compound & method & unit cell volume [Å³] \\
\hline
SnBi4Te7 (hexagonal, tetradymite-like layered, P-3m1, 12 atoms per cell, XRD) & experiment & 400.7 \\